Calculated properties

* HgMg3Se4 in I-42m, bands: hse06, direction: fastest, kelvin: 300, field: 100, length: 50: ensemble Monte Carlo (on r²SCAN's valleys corrected by HSE06) transient electron drift velocity averaged over the initial 50 nm at 100 kV/cm 2.00 10⁷ cm/s, electron drift mobility in the field direction from Monte Carlo simulation 320 cm²/Vs
* ClO2SbSn in I4mm: ensemble Monte Carlo (on r²SCAN's valleys corrected by HSE06) transient electron drift velocity averaged over the initial 50 nm at 100 kV/cm 0.81 10⁷ cm/s, electron drift velocity at 100 kV/cm 0.84 10⁷ cm/s
* AsKMg in P4/nmm: ensemble Monte Carlo (on r²SCAN's valleys corrected by HSE06) transient electron drift velocity averaged over the initial 50 nm at 100 kV/cm 2.27 10⁷ cm/s, electron drift velocity at 100 kV/cm 0.96 10⁷ cm/s